DFT results

| compound | space group | case | functional | result |
|---|---|---|---|---|
| rock-salt MgO | - | shear strain of +3% between the [001] and [110] directions | DFT-PBEsol | average nearest-neighbor distance 2.108 Å; distance from oxygen to the closest atom in its first coordination shell 2.108 Å; maximum first-shell bond length around oxygen 2.108 Å |
| SrSnGe (strontium tin germanide) | P-6m2, No. 187 | using the SrAlGe cell parameters | DFT-PBEsol | average nearest-neighbor distance 2.783 Å; average of the 3 shortest interatomic distances from the Sn site 2.476 Å |
| CoTe (cobalt telluride) | P6<sub>3</sub>/mmc, No. 194 | using the RhTe cell parameters | DFT-PBEsol | average nearest-neighbor distance 2.705 Å; average of the 8 shortest interatomic distances from the Co site 2.728 Å |
| wurtzite AlN | P6<sub>3</sub>mc, No. 186 | under biaxial strain of +2% in the (0001) plane, other dimensions fixed | DFT-PBEsol | average nearest-neighbor distance 1.924 Å; distance from aluminum to the closest atom in its first coordination shell 1.924 Å; maximum first-shell bond length around aluminum 1.925 Å |